| formula | symmetry | theory | result |
|---|---|---|---|
| InAg$_{3}$O$_{2}$ | Cmme, #67 | r²SCAN+D4 | volume of the conventional unit cell 431.2 Å³; number of atoms in the cell 24 |
| MgIn$_{2}$SiN$_{4}$ | I-42m, #121 | r²SCAN+D3(BJ)-ATM | unit cell volume (Z = 2) 205.5 Å³ |
| Pb$_{3}$Mg$_{3}$SSe$_{5}$ | P3m1, #156 | SevenNet-0 (machine-learned potential) | cell volume (Z = 1) 297.3 Å³; volume per atom 24.77 Å³ |
| PtAu$_{8}$ | I4/mmm, #139 | MACE-MPA-0 (machine-learned potential) | cell volume V 319.5 Å³; number of atoms in the cell 18 |
| C14H10O5 | P-1 | r²SCAN+rVV10 | volume of the unit cell (Z = 2) 509.8 Å³; volume per atom 8.790 Å³ |
| WSiAs | P4/nmm, #129 | PBE | volume of the conventional unit cell 94.10 Å³; number of formula units Z 2 |
| Ti$_{2}$Al | P6$_{3}$/mmc, #194 | r²SCAN+rVV10 | unit-cell volume (6 atoms) 98.11 Å³ |
| C6H8N2O2 | P21/c | rVV10 | cell volume (36 atoms) 305.2 Å³; volume per atom 8.479 Å³ |